Simulation summary

Compound, Space group, Method, Remark, Result
InGaWO6, P-31c, r2SCAN, -, upper limit of the phonon spectrum 822 cm^-1; mean vibrational frequency 375 cm^-1; Θ_D from the first moment of the phonon DOS 718 K; widest phononic band gap 49 cm^-1; zero-point energy correction 69.7 meV per atom; c_v at 298 K 0.361 kJ/(kg K)
NiCoGeO4, Imma, r²SCAN+U, -, upper limit of the phonon spectrum 769 cm^-1; highest longitudinal-optic mode frequency at the Brillouin zone centre 753 cm^-1; mean vibrational frequency 377 cm^-1; Θ_D from the first moment of the phonon DOS 724 K; widest phononic band gap 139 cm^-1; zero-point energy correction 70.1 meV per atom
triclinic Ag2C2O5, "P1, No. 1", r2SCAN, -, upper limit of the phonon spectrum 1783 cm^-1; highest longitudinal-optic mode frequency at the Brillouin zone centre 1782 cm^-1; mean vibrational frequency 508 cm^-1; Θ_D from the first moment of the phonon DOS 975 K; widest phononic band gap 225 cm^-1; zero-point energy correction 94.5 meV per atom
trigonal KCdAu3(CN)6, "P312, No. 149", r2SCAN, -, upper limit of the phonon spectrum 2232 cm^-1; mean vibrational frequency 463 cm^-1; Θ_D from the first moment of the phonon DOS 888 K; widest phononic band gap 1678 cm^-1; zero-point energy correction 86.1 meV per atom; c_v at 298 K 0.363 kJ/(kg K)
triclinic CaSc2MoO6, "P1, No. 1", r²SCAN+U, -, upper limit of the phonon spectrum 706 cm^-1; highest longitudinal-optic mode frequency at the Brillouin zone centre 705 cm^-1; mean vibrational frequency 355 cm^-1; Θ_D from the first moment of the phonon DOS 681 K; widest phononic band gap 21 cm^-1; zero-point energy correction 66.0 meV per atom
Bi3MnS6, P21/m, r2SCAN, "has imaginary modes; may be too low, without LO-TO splitting", upper limit of the phonon spectrum 375 cm^-1
tetragonal Cu2MgSnSe4, "P-42m, No. 111", r2SCAN, "may be too low, without LO-TO splitting", upper limit of the phonon spectrum 313 cm^-1
Y2CuAuO4, P-6m2, r2SCAN, -, upper limit of the phonon spectrum 729 cm^-1; highest longitudinal-optic mode frequency at the Brillouin zone centre 729 cm^-1; mean vibrational frequency 292 cm^-1; Θ_D from the first moment of the phonon DOS 560 K; widest phononic band gap 89 cm^-1; zero-point energy correction 54.3 meV per atom
tetragonal YAcO2Se, "P4mm, No. 99", r2SCAN, -, upper limit of the phonon spectrum 608 cm^-1; highest longitudinal-optic mode frequency at the Brillouin zone centre 515 cm^-1; mean vibrational frequency 235 cm^-1; Θ_D from the first moment of the phonon DOS 451 K; widest phononic band gap 21 cm^-1; zero-point energy correction 43.7 meV per atom
monoclinic CuGeSiP3, "Cm, No. 8", r2SCAN, "may be too low, without LO-TO splitting", upper limit of the phonon spectrum 514 cm^-1
Cu3MnSe4, P-43m, r2SCAN, -, upper limit of the phonon spectrum 284 cm^-1; mean vibrational frequency 151 cm^-1; Θ_D from the first moment of the phonon DOS 291 K; widest phononic band gap 76 cm^-1; zero-point energy correction 28.2 meV per atom; c_v at 298 K 0.337 kJ/(kg K)
perovskite YCrO3, -, r²SCAN+U, -, upper limit of the phonon spectrum 705 cm^-1; mean vibrational frequency 370 cm^-1; Θ_D from the first moment of the phonon DOS 711 K; widest phononic band gap 90 cm^-1; zero-point energy correction 68.9 meV per atom; c_v at 298 K 0.499 kJ/(kg K)